Calculations on hexagonal Hf₄AsSnN₂ [P6̄m2, #187] with hybrid DFT (HSE06) yield a theoretical E_g of 0.00 eV. Calculations on RbNdO2 [R-3m] with GW (G0W0 from r²SCAN) (remark: 4f levels left out) yield a theoretical E_g of 5.60 eV. With r²SCAN+rVV10, we obtain for triclinic C₂₀H₁₂O₅W [P1̄, #2] a theoretical E_g of 1.61 eV. With DFT (r2SCAN), we obtain for hexagonal Ni₇Sn [P6̄m2, #187] a theoretical E_g of 0.00 eV. Calculations on HgI2Cl [P1] with hybrid DFT (HSE06) yield a theoretical E_g of 2.62 eV. With HISS, we obtain for trigonal CoNiCuAl₂ [P3m1, #156] (shear strain of +3% between the [0001] and [11̄00] directions) a theoretical E_g of 0.00 eV. Calculations on Ca3Si2O7 [Ima2] with hybrid DFT (HSE06) yield a theoretical E_g of 6.43 eV. With hybrid DFT (HSE06), we obtain for orthorhombic YAuSe₂ [Ama2, #40] a theoretical E_g of 1.55 eV. With hybrid DFT (HSE06), we obtain for orthorhombic CsMgSbTe₃ [Cmc2₁, #36] a theoretical E_g of 0.98 eV. With r²SCAN+rVV10, we obtain for monoclinic Ge₅Si₃ [Pm, #6] ((001) biaxial strain, ε = +2.4%) a theoretical E_g of 0.17 eV. With HSE06+D3(BJ), we obtain for Bi3S4 [R-3m] (+0.8% biaxial strain in the (0001) plane) a theoretical E_g of 0.00 eV. Calculations on the (110) face of tetragonal Ir₃CuAl₄ [P4/mmm, #123] (8.4 Å slab) with hybrid DFT (HSE06) yield a theoretical E_g of 0.00 eV. Calculations on orthorhombic CaLa₂Ag [Immm, #71] with DFT (r2SCAN) yield a theoretical E_g of 0.00 eV. Calculations on hexagonal Hf₂TiMnAl₃ [P6mm, #183] (under uniaxial strain of +2% in the [112̄0] direction) with DFT (r2SCAN) (remark: doubtful) yield a theoretical E_g of 0.00 eV. With hybrid DFT (HSE06), we obtain for Li2AgF3 [P-3m1] a theoretical E_g of 3.90 eV. Calculations on Ga3AlPAs3 [Amm2] (+1.5% biaxial strain in the (001) plane, other dimensions held) with PBEsol+D3(BJ) yield a theoretical E_g of 0.80 eV. With PBEsol+D3(BJ), we obtain for the (112̄0) face of rhombohedral CsRbHCl [R3m, #160] (9.1 Å slab) (remark: doubtful) a theoretical E_g of 3.26 eV. Calculations on DyAsS [Pnma] with DFT (r2SCAN) (remark: 4f levels left out) yield a theoretical E_g of 0.00 eV. Calculations on orthorhombic Nb₂O(PO₄)₂ [Cmce, #64] with hybrid DFT (HSE06) yield a theoretical E_g of 1.64 eV. Calculations on defect stannite HgIn₂Te₄ (at the r2SCAN+rVV10 geometry) with PBE0 yield a theoretical E_g of 1.78 eV. Experimentally, it has a band gap of 0.9 eV (defect stannite, single crystal, 300 K, direct, E perpendicular to c, electroreflectance). Calculations on monoclinic Ga₂AlP₂N [Cm, #8] with DFT (PBEsol) yield a theoretical E_g of 0.32 eV. With DFT (r2SCAN), we obtain for monoclinic SrGaTaO₅ [C2/c, #15] a theoretical E_g of 4.17 eV. Calculations on orthorhombic TiGe₃ [Cmcm, #63] with AM05 yield a theoretical E_g of 0.00 eV. Calculations on a random solid solution of Lu₀.₅Bi₁.₅Ru₂O₇ [Fd3̄m, #227] with hybrid DFT (HSE06) yield a theoretical E_g of 1.14 eV. With hybrid DFT (HSE06), we obtain for monoclinic Co₂Si(P₂O₇)₂ [C2/c, #15] a theoretical E_g of 4.92 eV. Calculations on rhombohedral TaVMoC₂ [R3m, #160] with hybrid DFT (HSE06) yield a theoretical E_g of 0.00 eV. Calculations on tetragonal Sr₂Pd₃AuBi₄ [P4̄m2, #115] with hybrid DFT (HSE06) yield a theoretical E_g of 0.00 eV. Calculations on rhombohedral TbIn₃F₆ [R3, #146] with hybrid DFT (HSE06) (remark: 4f levels left out) yield a theoretical E_g of 3.08 eV. Calculations on tetragonal Sr₂MnZn₃Ge₄ [P4̄m2, #115] with DFT (r2SCAN) yield a theoretical E_g of 0.00 eV. Calculations on orthorhombic Sr₂ZnO₃ [Immm, #71] with DSH yield a theoretical E_g of 5.04 eV. Calculations on tetragonal BeSnSb₂ [I4̄2d, #122] with GW (G0W0 from HSE06) yield a theoretical E_g of 0.81 eV. Calculations on phenakite-type FLiBe with B3LYP yield a theoretical E_g of 10.18 eV.